Simulation summary

With HSE06 + spin-orbit coupling, we obtain for positive charge carriers (holes) in BaPt2P3 (barium platinum phosphide) (P2_1/c) a Seebeck coefficient S at T = 900 K and doping concentration 1e+18 cm⁻³ of 56 uV/K, a Seebeck coefficient S at T = 900 K and doping concentration 1e+19 cm⁻³ of 202 uV/K, a Seebeck coefficient S at T = 900 K and doping concentration 1e+20 cm⁻³ of 272 uV/K and a Seebeck coefficient S at T = 900 K and doping concentration 1e+21 cm⁻³ of 115 uV/K.
With HSE06 + spin-orbit coupling, we obtain for holes in Ba3Sc4O9 (R-3) a Seebeck coefficient S at T = 900 K and doping concentration 1e+18 cm⁻³ of 807 uV/K, a Seebeck coefficient S at T = 900 K and doping concentration 1e+19 cm⁻³ of 609 uV/K, a Seebeck coefficient S at T = 900 K and doping concentration 1e+20 cm⁻³ of 412 uV/K and a Seebeck coefficient S at T = 900 K and doping concentration 1e+21 cm⁻³ of 228 uV/K.
Calculations on CB electrons in NaSr3NbO6 (sodium strontium niobium oxide) (R-3c) with HSE06 + spin-orbit coupling yield a Seebeck coefficient S at T = 900 K and doping concentration 1e+18 cm⁻³ of -776 uV/K, a Seebeck coefficient S at T = 900 K and doping concentration 1e+19 cm⁻³ of -578 uV/K, a Seebeck coefficient S at T = 900 K and doping concentration 1e+20 cm⁻³ of -379 uV/K and a Seebeck coefficient S at T = 900 K and doping concentration 1e+21 cm⁻³ of -182 uV/K.
With r2SCAN + spin-orbit coupling, we obtain for CB electrons in CdZnGe2As4 (I-4) (remark: The undoped crystal's own electrons and holes change the coefficient by 10 μV/K or more up to 10¹⁸ per cm³ at 600 K and up to 10¹⁸ at 900 K, and the second set's often at heavier doping and lower temperature too. Those values hang on the gap, and on giving electrons and holes the same relaxation time. r2SCAN usually makes a gap too narrow. HSE06 gives these bands a gap of 0.69 eV) a Seebeck coefficient S at T = 900 K and doping concentration 1e+18 cm⁻³ of -139 uV/K and a Seebeck coefficient S at T = 900 K and doping concentration 1e+19 cm⁻³ of -131 uV/K.